Computed values

[r²SCAN] Ca₂Pd₂In (space group P4/mbm, No. 127): calculated density = 6.00 g/cm3, E_compound − E_competing phases = 59 meV per atom, cohesive energy = 3.66 eV/atom, total DOS at the Fermi energy = 0.38 per eV per atom